Simulation summary

Compound; Space group; Theory; Result
Pt₇Zn₁₂; Pbam; r²SCAN; "average volume of platinum atoms by Bader partitioning 19.7 Å^3; average volume of zinc atoms by Bader partitioning 11.6 Å^3"
Zr₂Rh₃Cd; P3̄m1; r²SCAN; atomic volume 17.1 Å^3/atom